DFT results

Formula & Space group & Case & Theory & Remark & Result \\
\hline
orthorhombic CaCuAl & #62 & - & r²SCAN & - & elastic tensor component C44 58.2 GPa; elastic tensor component C55 27.4 GPa; elastic tensor component C66 35.7 GPa \\
tetragonal Cs3PtH5 & #127 & - & r²SCAN & - & calculated smallest direct band-gap energy Eg,dir 3.02 eV; calculated Eg^SOC 2.42 eV \\
Bi2MnTiO6 & R3 & - & r2SCAN+U, at 0 K, by one route & - & spontaneous polarisation 109.5 μC/cm² \\
tetragonal ordered Mg0.8Zn0.2Au & #123 & - & r²SCAN & - & atomic volume 17.1 A^3/atom \\
monoclinic NiZr2S4 & #12 & - & HSE & - & highest Ni on-site moment magnitude within atom-centered spheres 0.99 μB \\
orthorhombic Ca2Y & #63 & - & r²SCAN & metallic, and in good metals electrons carry most of the heat & Pugh's ductility index (B/G) 1.74; longitudinal sound velocity 4.16 km s⁻¹; shear wave velocity 2.37 km s⁻¹; average sound velocity 2.64 km s⁻¹; Debye temperature θD 232 K; minimum lattice thermal conductivity 0.43 W/(m·K) \\
MgZrN2 & R-3m & interstitial N, in the growth that favours it most & r2SCAN with HSE06 band edges & further charges may be stable & formation energy with the Fermi level at midgap 4.38 eV \\
orthorhombic Sc2HfN & #71 & - & GGA-PBEsol & - & lowest ω_opt(Γ) (< 0 if imaginary) 159.4 cm-1; electron-phonon coupling strength λ 0.358; electron mean free path at 300 K 4.239 nm \\
orthorhombic Mg2Zn2S3Te & #38 & at a pressure of 2 GPa & r2SCAN+rVV10 & - & atomic volume 22.4 A^3/atom \\
CsSc6NiIr5Al2Te2 & P-4m2 & - & r²SCAN & - & net spin moment 0.00 μ_B/atom \\
monoclinic ordered BaSb0.5As0.5 & #8 & - & r2SCAN+rVV10 & - & real part of the relative permittivity at 633 nm 11; absorptive part ε2 of the complex permittivity for 633 nm light 5.7 \\
tetragonal TlVCl4 & #141 & - & r2SCAN+U+rVV10 & - & 6s orbital population per Tl atom (occupied states) 2.0; centre of gravity of the occupied Tl 6s states with respect to the top of the valence band -3.59 eV; 6p orbital population per Tl atom (occupied states) 0.7; 3d orbital population per V atom (occupied states) 3.4; centre of gravity of the occupied V 3d states with respect to the top of the valence band -2.23 eV; 3p orbital population per Cl atom (occupied states) 5.4 \\
tetragonal In2MoO6 & #136 & N_O defect, lattice site 8j, frac. coords. 0.31 0.31 0.35, grown under conditions where the defect forms most readily & r2SCAN with HSE06 band edges & - & defect formation energy ΔHD,q (q = +3, EF = EV) -1.56 eV; defect formation energy ΔHD,q (q = 0, EF = EV) 3.36 eV; defect formation energy ΔHD,q (q = -1, EF = EV) 4.69 eV \\
orthorhombic LiPb2BiO4 & #59 & - & r2SCAN+rVV10 shifted to the HSE06 gap & - & calculated absorption edge offset above Eg 0.33 eV; energy at which direct absorption first reaches 10 per micrometre 3.82 eV; optical absorption coefficient for vertical transitions at a wavelength of 589 nm 0.00 per μm; ideal PCE at 0.5 μm absorber thickness (direct transitions only) 4.4 % \\
trigonal CuSn2Bi3 & #156 & - & r2SCAN+rVV10 & - & atomic volume 28.5 A^3/atom \\
orthorhombic Sc3In5 & #65 & - & r²SCAN & - & bulk modulus B0 70 GPa \\